Calculated properties

Compound & Symmetry & Theory & Result \\
\hline
hexagonal SrNiCuSi & P63mc & PBEsol & unit cell volume 148.5 Å³; number of atoms in the cell 8 \\
geversite (PtSb2) & - & PBEsol & unit cell volume (Z = 4) 269.7 Å³ \\
tetragonal NaPtPO4 & I4/mcm & MACE-MPA-0+D3(BJ) (machine-learned potential) & unit cell volume (28 atoms) 402.2 Å³ \\
trigonal Zn3MoO5 & P3 & r²SCAN & unit cell volume 730.8 Å³; number of atoms in the cell 63 \\